DFT results

CuLiS in P6<sub>3</sub>/mmc, No. 194 was studied in GGA-PBEsol, where its E<sub>f</sub> equals -0.7 eV atom⁻¹.

Within r2SCAN + SOC, n-type carriers in BiLaO<sub>3</sub> in Pnma, No. 62 is found to have a thermopower at 600 K for a doping level of 1e+18 cm⁻³ of -761 μV K⁻¹, a thermopower at 600 K for a doping level of 1e+19 cm⁻³ of -562 μV K⁻¹, a thermopower at 600 K for a doping level of 1e+20 cm⁻³ of -365 μV K⁻¹ and a thermopower at 600 K for a doping level of 1e+21 cm⁻³ of -171 μV K⁻¹.

cubic C(100)/RbGeI<sub>3</sub>(100) was studied in r2SCAN+rVV10, where its minimum distance across the interface d<sub>min</sub> equals 2.00 Å.

IrNi<sub>2</sub>Ta in Amm2, No. 38 was studied in r²SCAN, where its CIELAB lightness L* equals 81, its CIELAB a* equals -1, its CIELAB b* equals 1 and its C* value in CIELAB color space equals 1.

The (110) surface of MoO3 in Cmcm (ending in O over Mo) was studied in r²SCAN, where its O surface-atom displacement along the outward normal, referenced to the slab center equals 0.10 Å.

In experiments on unstrained GaSb (F-43m), the density is 5.6 g/cm³. cubic GaSb (+1% (001) biaxial strain) was studied in r²SCAN, where its mass per unit volume equals 5.455 g/cc, its mean nearest-neighbour distance equals 2.665 Å, its shortest center-to-vertex distance in the Ga coordination polyhedron equals 2.665 Å, its first-shell Ga bond distance (max.) equals 2.665 Å and its relative change in the (001) interplanar spacing equals -0.856 %.

CaNb<sub>2</sub>O<sub>4</sub> in Cmm2, No. 35 (temperature: 1200) was studied in PET-MAD, by classical dynamics, where its linear thermal expansivity α averaged over 300–1200 K in MD with a foundation potential equals 8.7 ppm/°C.

Within HSE, the Zn-C pair (Zn<sub>Al</sub>–C<sub>Al</sub>) in α-Al<sub>2</sub>O<sub>3</sub> is found to have a binding energy E<sub>b</sub> for Fermi energy at the valence band edge (energy cost of separating the pair) of 0.22 eV, a binding energy E<sub>b</sub> for Fermi energy at mid-gap (energy cost of separating the pair) of 0.81 eV and a binding energy E<sub>b</sub> for neutral pair from neutral constituents (energy cost of separating the pair) of 4.54 eV.

Experiment gives BiMnO3 (monoclinic distorted perovskite) a Curie-Weiss temperature of 110 K (magnetic susceptibility). Within HSE06 fit to orders, BiMnO3 in C2/c (transition: Curie) is found to have a mean-field T<sub>C</sub> from exchange constants fitted to HSE06 energies of magnetic configurations of 521 K, a Curie-Weiss temperature from HSE06 energy mapping of 474 K, a magnon band width W<sub>mag</sub> (HSE06 fit to spin configurations) of 155 meV and a spin-wave stiffness constant from a fit to HSE06 energies of magnetic configurations of 118 meV Å².

Within r²SCAN, MnNiZn<sub>2</sub> in I4/mmm, No. 139 is found to have a width of the hyperbolic region of 0.00 eV and an interband ε<sub>2</sub> averaged over 800–2500 nm of 17.

EuI<sub>6</sub>Sr<sub>2</sub> in C2/m, No. 12 was studied in r2SCAN+rVV10, where its in-plane hole effective mass equals 28 mₑ, its hole density-of-states effective mass equals 16 mₑ, its effective density of states for holes at T = 300 K equals 1.6e+21 cm⁻³, its splitting between the top valence band and the next same-spin band equals 0.00 eV and its energy spacing ΔE between the α- and β-spin valence-band tops equals 2.53 eV.

Within r2SCAN+rVV10 shifted to the HSE06 gap, Li2TlBr3 in P-4m2 is found to have a long-wavelength limit of the optical refractive index n<sub>∞</sub> of 1.93, a high-frequency dielectric constant of 3.72, a refractive index at a wavelength of 589 nm of 1.99, a static electronic birefringence of 0.015, a birefringence at 589 nm of 0.018 and an Abbe no. of 23.